Calculated properties

Ba2SrAg3Bi4 [#115] was studied in r²SCAN+rVV10, where its N(EF) including spin-orbit coupling equals 0.17 per eV per atom.
TaNiSe5 [#63] was studied in r²SCAN+rVV10, where its N(EF) including spin-orbit coupling equals 0.22 per eV per atom.
TiFe2Pt8 [#12] was studied in r2SCAN, where its N(EF) including spin-orbit coupling equals 0.73 per eV per atom and its SOC-corrected cohesive energy equals 5.46 eV per atom.
Within r²SCAN+rVV10, La2SnTe5 [#55] is found to have a N(EF) including spin-orbit coupling of 0.29 per eV per atom.
MgNiIrIn [F-43m] was studied in r2SCAN, where its N(EF) including spin-orbit coupling equals 0.37 per eV per atom.
Within r²SCAN+rVV10, InSn4Se5 [#71] is found to have a N(EF) including spin-orbit coupling of 0.18 per eV per atom.
HfPdCuIn [#216] was studied in r2SCAN, where its N(EF) including spin-orbit coupling equals 0.36 per eV per atom.
AgIrAsO6 [#163] was studied in r2SCAN, where its N(EF) including spin-orbit coupling equals 0.34 per eV per atom.
Y6Bi2SbSe3 [#12] was studied in r²SCAN+rVV10, where its N(EF) including spin-orbit coupling equals 0.41 per eV per atom.
Within r²SCAN+rVV10, MgSn3Se4 [R-3m] is found to have a N(EF) including spin-orbit coupling of 0.014 per eV per atom.
Within r2SCAN, Mg2HfZn9 [#166] is found to have a N(EF) including spin-orbit coupling of 0.35 per eV per atom and a SOC-corrected cohesive energy of 2.01 eV per atom.
CeAuSiH [P-3m1] was studied in r2SCAN, where its N(EF) including spin-orbit coupling equals 0.23 per eV per atom.
Within r2SCAN, CrFe2Pt9 [#123] is found to have a N(EF) including spin-orbit coupling of 0.96 per eV per atom and a SOC-corrected cohesive energy of 5.21 eV per atom.
Within r2SCAN, Ni4Sn3Sb9 [Cm] is found to have a N(EF) including spin-orbit coupling of 0.32 per eV per atom.
La2Al2Sn [Cmcm] was studied in r2SCAN, where its N(EF) including spin-orbit coupling equals 0.43 per eV per atom.
Within r2SCAN, MnPt3Sb8 [R-3] is found to have a N(EF) including spin-orbit coupling of 0.16 per eV per atom.